DFT results

Compound  Symmetry  Method  Result  measured
Gd2PtAl4Si2  I4/mmm  r2SCAN  energy of formation -0.78 eV/atom  -
rock-salt CsF  Fm-3m  PBEsol  lattice constant a 5.957 Å; density 4.772 g/cm³; mean distance to the nearest neighbour 2.979 Å; shortest distance from F to its first shell of neighbours 2.979 Å; longest distance from F to its first shell of neighbours 2.979 Å  a = 6.008 Å, density 4.638 g/cm³ (NaCl structure, 298 K, X-ray density, X-ray diffraction)